DFT results

Within DFT (r2SCAN), the B2 Ti3 (110) surface in P4/mbm, no. 127 is found to have a work function of 3.2 eV.

Within DFT (r2SCAN), the In5 Mg7 (311) surface in C2/m, no. 12 is found to have a work function of 3.9 eV.

Within DFT (r2SCAN), the Fe1 Lu1 N1 O1 (110) surface in P4/mmm, no. 123 (thickness t = 4.6 Å) is found to have a work function of 2.6 eV.

the Ag1 Ca1 Ge2 Pd1 (101) surface in I-4m2, no. 119 (top layer Ca, then Pd) was studied in DFT (r2SCAN), where its work function equals 2.6 eV.

the Mg1 Pd1 Si1 (100) surface in P21/c, no. 14 (top layer MgSi, then Pd) was studied in DFT (r2SCAN), where its work function equals 4.1 eV.

the Mg2 Ru2 Sn1 (100) surface in P4/mbm, no. 127 (thickness t = 13.2 Å) was studied in DFT (PBEsol), where its work function equals 3.9 eV.

The (100) surface of Ta3Mo in C2/m (4.6 Å film) was studied in DFT (PBEsol), where its work function equals 4.6 eV.

The (010) surface of HfNiGe in Pnma (3.8 Å film) was studied in DFT (PBEsol), where its work function equals 4.4 eV.

Within DFT (r2SCAN), the Li13 Sn5 (10-10) surface in P-3m1, no. 164 (top layer Li4Sn2, then Li5Sn) is found to have a work function of 3.5 eV.

the Hf1 Mn2 Ti4 (02-27) surface in R-3m, no. 166 was studied in DFT (r2SCAN), where its work function equals 3.6 eV.

Within DFT (r2SCAN), the Al2 Fe3 Si4 (001) surface in Cmcm, no. 63 (top layer Al, then Fe) is found to have a work function of 3.9 eV.

the In2 Ir1 La1 (010) surface in Cmcm, no. 63 (thickness t = 5.1 Å) was studied in r2SCAN+SOC, where its work function equals 2.9 eV.

Within DFT (r2SCAN), the Ge1 N1 Ti2 (10-11) surface in P63/mmc, no. 194 (top layer a half-occupied layer of N, then Ge) is found to have a work function of 4.0 eV.

the D019 Co3Pt (10-11) surface in P63/mmc, no. 194 was studied in DFT (r2SCAN), where its work function equals 4.5 eV.

Within r2SCAN+rVV10, the Al1 Ca2 Ge1 O6 (210) surface in Fm-3m, no. 225 is found to have a work function of 5.2 eV.

Within DFT (r2SCAN), the Al1 Hf2 (110) surface in I4/mcm, no. 140 (top layer Hf, then 2 Al) is found to have a work function of 3.5 eV.